MnO(SO4) [P-1] by r²SCAN+U → energy above hull (E_hull) 94 meV per atom, ρ 3.40 g/cm³
triclinic BaAuF₆ [P1̄] by DFT (r2SCAN) → energy above hull (E_hull) 22 meV per atom, E_coh per atom 3.66 eV atom⁻¹, ρ 6.34 g/cm³, ΔEf with SOC -2.338 eV atom⁻¹